Calculated properties

We ran r2SCAN with HSE06 band edges on N replacing O ($\mathrm{N_{O}}$) in trigonal YOF and found that its (0/-) charge transition level above the VBM is 2.51 eV and its (0/-) charge transition level below the CBM is 4.13 eV.

We ran r2SCAN meta-GGA on Cu2InSi (P21/m) and found that its Si 3p orbital occupancy per atom is 3.1 and its centre of gravity of the occupied Si 3p states with respect to the Fermi energy is -3.80 eV.

We ran r2SCAN+rVV10 on K4Y3NpS8 (R-3m) and found that its energy above the convex hull is 2 meV atom⁻¹, its cohesive energy E$_c$ is 5.03 eV/atom, its density ρ is 3.67 g/cc and its E$_{form}$ (SOC) is -2.121 eV/atom.

We ran r2SCAN+rVV10 on CuMgInTe3 (Cm) and found that its average Bader volume per Cu atom is 17.4 Å^3, its average Bader volume per Mg atom is 7.7 Å^3, its average Bader volume per In atom is 24.6 Å^3 and its average Bader volume per Te atom is 45.5 Å^3.

When monoclinic La4 Pd1 Pt2 (C2/m, #12) is calculated with r2SCAN meta-GGA, the G is 16.0 GPa, the E is 43.4 GPa, the Poisson ratio is 0.35, the density ρ is 8.30 g/cc, the bulk modulus under hydrostatic loading is 48.6 GPa and the universal anisotropy index A^U is 0.29.

We ran HSE06 hybrid DFT on the C–Hf complex ($\mathrm{C_{Si}}$–$\mathrm{Hf_{Si}}$) in beta-Si$_3$N$_4$ (remark: some electrons of C_Si–Hf_Si(-4) may be the host's own; C_Si–Hf_Si(-4) may not be converged; some electrons of Hf_Si(-2) may be the host's own) and found that its binding energy ($\mathrm{C_{Si}}$[2-] + $\mathrm{Hf_{Si}}$[2-] -> ($\mathrm{C_{Si}}$-$\mathrm{Hf_{Si}}$)[4-], positive = bound) is 1.61 eV.

When rhombohedral Bi1 Ca2 I1 (R-3m, #166) is calculated with r2SCAN meta-GGA, the E$_f$ is -1.42 eV/atom.

We ran r2SCAN+SOC on a (10-10) slab of trigonal Mg1 Rh3 Y2 (P-3m1, #164) (12.1 Å film) and found that its calculated bandgap is 0.00 eV.

We ran r2SCAN meta-GGA on orthorhombic Cu1 Ir1 Ni2 (Cmmm, #65) and found that its site-averaged Ni spin moment (incl. induced contributions) is 0.48 μB and its site-averaged Ir spin moment (incl. induced contributions) is 0.36 μB.

When tetragonal Al4 Au3 La2 Pd1 (P-4m2, #115) is calculated with r2SCAN meta-GGA, the Pd quadrupolar coupling constant C$_Q$ (absolute value) is 31.9 MHz and the highest Pd NQR frequency is 9.56 MHz.

When a (001) slab of tetragonal Pt2 Ta1 (I4/mmm, #139) (16.8 Å film) is calculated with HSE06 hybrid DFT, the electronic density of states near the Fermi level (within about 0.2 eV) is 0.342 states/eV per atom.

We ran r2SCAN meta-GGA on the neutral Si vacancy ($\mathrm{V_{Si}}$) in tetragonal Cu1 Ga1 Se4 Si1 (I-4, #82) (35-atom cell) and found that its calculated largest spacing between adjacent energy levels near the Fermi level is 1.199 eV and its calculated gap between the highest occupied and lowest unoccupied levels is 1.199 eV.

When orthorhombic Ir4 La3 Zn4 (Immm, #71) is calculated with r2SCAN meta-GGA, the average Bader volume per La atom is 20.2 Å^3, the average Bader volume per Ir atom is 25.0 Å^3 and the average Bader volume per Zn atom is 14.1 Å^3.

When orthorhombic O9 Sr3 Ti2 Zr1 (Cmmm, #65) (at 6 GPa) is calculated with WC, the electron band mass is 0.56 mₑ.

We ran r2SCAN shifted to the HSE06 gap on orthorhombic La$_3$CmO$_7$ (Cmcm, #63) and found that its calculated absorption onset energy minus bandgap is 0.23 eV, its direct absorption edge (α = 10 μm⁻¹) is 2.73 eV, its 589 nm absorption coefficient due to k-conserving transitions is 9.4 per μm and its theoretical maximum power conversion efficiency of a 0.5 μm thick solar cell from direct absorption is 24.0 %.

We ran DFT (PBEsol) on tetragonal Ca2 Hf1 S4 (I4/mmm, #139) and found that its lowest ω$_{opt}$(Γ) (< 0 if imaginary) is -115.6 cm⁻¹.

When holes in hexagonal ordered Sr$_{0.5}$Ca$_{0.5}$As (P-62m, #189) is calculated with HSE06 with spin–orbit coupling, the maximum PF/τ at room temperature is 3.5 ×10¹⁰ W/(m K² s), the maximum PF/τ at 600 K is 12 ×10¹⁰ W/(m K² s) and the maximum PF/τ at 900 K is 23 ×10¹⁰ W/(m K² s).

When orthorhombic Ge1 Te2 (Ibam, #72) is calculated with r2SCAN+rVV10, the nearest-neighbour Ge–Te distance is 2.61 Å.

When the In$_x$Ga$_{1-x}$As (x = 0.25)/InP heterojunction on InP(001) is calculated with HSE06 with spin–orbit coupling, the conduction band step from In$_{0.25}$Ga$_{0.75}$As to InP is 0.247 eV, the valence band step from InP to In$_{0.25}$Ga$_{0.75}$As is 0.528 eV, the calculated energy gap of In$_{0.25}$Ga$_{0.75}$As is 0.609 eV and the calculated energy gap of InP is 1.384 eV.

When Sn4GeTe5 (I4) is calculated with DFT-LDA, the calculated bandgap is 0.47 eV.

We ran DFT (PBEsol) on K4Pd2TeSe3 (Cm) (remark: doubtful) and found that its electron band mass is 0.45 mₑ.

When the neutral Ni vacancy ($\mathrm{V_{Ni}}$) (next to 8 Al, 2 Ni and 2 Pt) in triclinic Al5 Ni3 Pt1 Ti1 (P1, #1) (30-atom cell) is calculated with HSE06 hybrid DFT, the electronic density of states near the Fermi level (within about 0.4 eV) is 0.336 states/eV per atom.

When WRu3 (I4/mmm) is calculated with r2SCAN meta-GGA, the ε″ (interband, 3 eV) is 28 and the ε″ (interband, 5 eV) is 10.

We ran sX-LDA on orthorhombic Ga5 Sb3 Te3 (Pmm2, #25) (on the lattice of Al5Sb3Te3) and found that its calculated bandgap is 0.35 eV.